tetragonal CsCdSb [P4/nmm]; r2SCAN+rVV10; V/N: 36 A^3/atom
tetragonal TiWCu [P4/nmm]; EAM (force field); V/N: 15 A^3/atom